Computed values

Compound	Space group	Case	Functional	Remark	Result	measured
monoclinic Dy3ONS2	C2/m, monoclinic	-	r²SCAN	4f levels left out	energy above hull 7 meV/atom; density 7.15 g/cm³	-
Ti2Co5ZnB2	P4/mbm	-	r²SCAN	-	states at the Fermi level 0.30 per eV per atom	-
A15 Nb3Te(111)/cubic HfO2(111) interface	-	-	r2SCAN+rVV10	this method failed a lab check: work of separation	work of separation 2.07 J/m²	-
tetragonal FeCo5Ga4	P4/mmm, tetragonal	-	r2SCAN+DMFT at 600 K with a fixed double counting	-	resistivity's change with a tenth of the assumed scattering rate 41 %; paramagnet's power factor at 600 K by DMFT 3.4 μW/(cm K²); paramagnet's electronic thermal conductivity at 600 K by DMFT 15.2 W/(m K)	-
antifluorite K2PtCl6(110) slab	-	2 Cl termination above K2PtCl2, from the bulk band edges	HSE	-	surface ionization energy 8.21 eV	-
monoclinic perovskite BiScO3(20-1) slab	-	half a layer of Sc termination above Bi, from the bulk band edges	r²SCAN	-	surface ionization energy 5.02 eV	-
rhombohedral GaSb2Se	R3m, rhombohedral	+1.8% shear, axes [0001] and [11-20]	r2SCAN+D3(BJ)	-	mean distance to the nearest neighbour 2.701 Å; shortest distance from Ga to its first shell of neighbours 2.559 Å; longest distance from Ga to its first shell of neighbours 2.560 Å	-
hexagonal NaBaPdH3	P6_3/mmc, hexagonal	vacancy on the hydrogen sublattice	r2SCAN with HSE06 band edges	-	zero phonon line (hole capture at charge 0) 1.32 eV; relaxation energy (hole capture at charge 0) 0.51 eV; mean phonon energy (hole capture at charge 0) 45 meV; lower bound on the Huang Rhys factor (hole capture at charge 0) 11.3; classical barrier to nonradiative capture (hole capture at charge 0) 0.32 eV; emission peak if radiative (hole capture at charge 0) 0.81 eV	-
hexagonal Mo2Co3Si	P6_3/mmc, hexagonal	-	r2SCAN with spin–orbit coupling	-	spin magnetisation 0.11 T	-
monoclinic Ta2RuCN2	Pm, monoclinic	-	HSE	-	density of states within about 0.2 eV of the Fermi level 0.290 states/eV per atom	-
hexagonal Ti6BSb2	P-62m, hexagonal	-	r²SCAN	-	states at Fermi level with spin-orbit coupling 0.38 per eV per atom	-
rhombohedral Cu2MgRh4S8	R-3m, rhombohedral	hole carriers	r2SCAN with spin–orbit coupling	The undoped crystal's own electrons and holes change the coefficient by 10 μV/K or more up to 10¹⁸ per cm³ at 300 K, up to 10²⁰ at 600 K and up to 10²¹ at 900 K, and the second set's often at heavier doping and lower temperature too. Those values, of which some even have their sign reversed, hang on the gap, and on giving electrons and holes the same relaxation time. r2SCAN usually makes a gap too narrow. HSE06 gives these bands a gap of 0.98 eV	Seebeck coefficient at 900 K (doping 1e+18 per cm³) -174 μV/K; Seebeck coefficient at 900 K (doping 1e+19 per cm³) -164 μV/K; Seebeck coefficient at 900 K (doping 1e+20 per cm³) -33 μV/K; Seebeck coefficient at 900 K (doping 1e+21 per cm³) 198 μV/K	-
orthorhombic YCu2Si	Cmcm, orthorhombic	-	PET-OMAD-S (machine-learned potential)	-	formation energy -0.50 eV/atom	-
Al4GeSb2Se	I-42m	-	DFT-LDA	-	computed band gap 0.69 eV	-
orthorhombic SrY2O4	Cmcm, orthorhombic	-	r²SCAN	-	hole mass (along c) 1.2 m_e; hole mass (along a) 9.4 m_e; hole mass (along b) 17 m_e	-
Y4Pt3Ga	Pmm2	-	r²SCAN	-	field gradient Vzz (Ga) 5.52 ×10²¹ V/m²; field gradient's asymmetry (Ga) 0.21; quadrupole coupling size (Ga) 22.8 MHz; highest NQR line (Ga) 11.5 MHz	-
monoclinic NaH3Se2O6	P2_1/c, monoclinic	-	MS2	-	formation energy -1.02 eV/atom	formation enthalpy = -1316.6 kJ/mol (single crystal, 298.15 K, solution/reaction calorimetry)
hexagonal LaPdAs	P6_3/mmc, hexagonal	-	r²SCAN	-	states at the Fermi level 0.12 per eV per atom	-
orthorhombic Cu3Al	Immm, orthorhombic	-	r²SCAN	-	computed band gap 0.00 eV	-
LiGaV4O8	I-4	-	r²SCAN	-	Neel temperature 78 K; mean field temperature 250 K; Curie Weiss temperature -80 K; magnon bandwidth 115 meV; fastest magnon speed 22 km/s	-
orthorhombic SmV2O6(IO3)	Pbcm, orthorhombic	-	r²SCAN	-	mean Bader charge (Sm) 2.35 e; mean Bader charge (V) 2.30 e; mean Bader charge (I) 2.75 e; mean Bader charge (O) -1.08 e	-
monoclinic TaPd2Te3	P2_1/m, monoclinic	-	HSE	-	computed band gap 0.00 eV	-
CuPd(110)/layered boron nitride-structured BN(0001)	-	-	r2SCAN+rVV10	-	spacing 2.95 Å	-
Tl2PuCl6	C2/m	-	r2SCAN+U	-	energy above hull 6 meV/atom; density 5.16 g/cm³	-
trigonal Ca2MnO3	P-3m1, trigonal	-	r2SCAN+U	-	bulk over shear modulus 1.86; longitudinal sound speed 7.48 km/s; transverse sound speed 4.19 km/s; mean sound speed 4.66 km/s; Debye temperature 594 K; minimum lattice thermal conductivity 1.6 W/(m K)	-
monoclinic Sr2AgBr5	C2/c, monoclinic	-	r2SCAN+rVV10	-	electrons per atom (filled shells, Ag 4d) 9.9; band centre from the valence band top (filled shells, Ag 4d) -2.52 eV; electrons per atom (filled shells, Br 4p) 5.7; band centre from the valence band top (filled shells, Br 4p) -2.65 eV	-
cubic Mo3Co2AsN	Fd-3m, cubic	-	r²SCAN	-	formation energy -0.25 eV/atom	-
hexagonal CaCuAs	P-6m2, hexagonal	-	r²SCAN	-	formation energy -0.90 eV/atom	-
tetragonal SrPt4In6	I-42m, tetragonal	-	r²SCAN	-	unscreened plasma energy of free electrons 2.54 eV; least unscreened plasma energy over polarisations 2.47 eV; lowest plasmon 11.56 eV; sunlight absorbed by an opaque piece 50 %; daylight through a 10 nm film 15 %; width of hyperbolic range 0.00 eV	-
CsThS2F	P21/m	-	r2SCAN+rVV10	-	electrons per atom (filled shells, Cs 5p) 6.0; band centre from the valence band top (filled shells, Cs 5p) -6.82 eV; electrons per atom (filled shells, Th 6d) 2.0; band centre from the valence band top (filled shells, Th 6d) -2.87 eV; electrons per atom (filled shells, Th 5f) 0.6; band centre from the valence band top (filled shells, Th 5f) -1.18 eV	-
monoclinic Mg2Cd2HgS5(010) slab	Cm, monoclinic	4.1 Å thick film	HSE	-	surface ionization energy 6.79 eV	-
triclinic Hg2NpO4	P-1, triclinic	-	r2SCAN+rVV10	-	computed band gap 1.34 eV	-